1. Cd5S2Se3 in #44: PET-MAD-S 1.6 (machine-learned potential) unit cell volume 547.5 Å³, number of formula units Z 2, volume per atom 27.37 Å³